With DFT (r2SCAN), we obtain for scheelite-type PbWO4 [No. 88] a unit cell volume of 362.2 Å³ and a number of atoms in the cell of 24.
Calculations on ordered SnS0.5Se0.5 [No. 31] with DFT (PBE) yield a unit cell volume of 214.9 Å³ and a number of atoms in the cell of 8.
Calculations on Ca2FeGe2 [No. 12] with DFT (r2SCAN) yield a unit cell volume of 432.2 Å³ and a number of atoms in the cell of 20.
Calculations on TlCdAlF6 [No. 74] with DFT (r2SCAN) yield a unit cell volume of 532.1 Å³ and a number of atoms in the cell of 36.
Calculations on PbBiTh4N4 [No. 67] with r2SCAN+rVV10 yield a unit cell volume (Z = 4) of 932.4 Å³.
With HSEsol, we obtain for Cs3Si3P5 [Pmm2] a unit cell volume (33 atoms) of 872.9 Å³ and a volume per atom of 26.45 Å³.
Calculations on MnCoPt3Pd3 [No. 115] with PET-OMat-S (machine-learned potential) yield a unit cell volume of 118.4 Å³, a number of formula units Z of 1 and a volume per atom of 14.81 Å³.
With DFT (r2SCAN), we obtain for MgBeAlNbN4 [No. 7] a unit cell volume of 175.7 Å³ and a number of formula units Z of 2.